Compound; Symmetry; System; Functional; Superconducting transition temperature from anisotropic Eliashberg theory in r2SCAN, including any correction for spin-orbit coupling [K]
GaMoNb2; P42/mmc, no. 131; spin-orbit: if heavy; anisotropic Eliashberg theory in r2SCAN; 12.7
Ga3GePd4; R3, no. 146; -; anisotropic Eliashberg theory in r2SCAN; 0.0